Computed values

r2SCAN predicts that rhombohedral CaCu4Ge2 [#166] has a second-order elastic constant C11 of 182 GPa, a second-order elastic constant C12 of 80.4 GPa, a second-order elastic constant C13 of 46.3 GPa, a second-order elastic constant C33 of 120 GPa, a second-order elastic constant C44 of 37.6 GPa and a second-order elastic constant C14 of 25.5 GPa. r2SCAN gives monoclinic NiPtSi2 [#11] a density of states at the Fermi level with spin-orbit coupling of 0.35 per eV per atom and an atomisation energy per atom including spin-orbit effects of 5.33 eV per atom. RPBE predicts that orthorhombic heptachromium tricarbide has a Cr spin magnetic moment ms of 0.00 Bohr magnetons. revTPSS gives CsTmCdTe3 [Cmcm] a formation energy per atom of -1.1 eV per atom. r2SCAN+SOC gives holes in stibiocolumbite (NbSbO4) a Seebeck coefficient S at T = 300 K and doping concentration 1e+18 cm⁻³ of 689 μV K⁻¹, a Seebeck coefficient S at T = 300 K and doping concentration 1e+19 cm⁻³ of 490 μV K⁻¹, a Seebeck coefficient S at T = 300 K and doping concentration 1e+20 cm⁻³ of 292 μV K⁻¹ and a Seebeck coefficient S at T = 300 K and doping concentration 1e+21 cm⁻³ of 97 μV K⁻¹. r2SCAN+rVV10 gives triclinic C12H12CuN8 [#2] a H 1s orbital occupancy per atom of 0.7 and a normalized first moment of the occupied H 1s projected density of states about the VBM of -6.34 eV. r2SCAN+rVV10 with HSE06 band edges gives Al on Sb's site in CsSbPo2 [P21/c] (in the growth that favours it most) a defect formation energy ΔHD,q (q = +2, EF = EV) of 0.04 eV, a defect formation energy ΔHD,q (q = +1, EF = EV) of 0.56 eV, a defect formation energy ΔHD,q (q = 0, EF = EV) of 0.46 eV, a defect formation energy ΔHD,q (q = -1, EF = EV) of 1.48 eV and a defect formation energy ΔHD,q (q = -2, EF = EV) of 2.31 eV. SevenNet-0 (machine-learned potential) predicts that W3V2C5 [P-6m2] has a softest optical mode frequency at q = 0 (negative if unstable) of 56.83 cm⁻¹.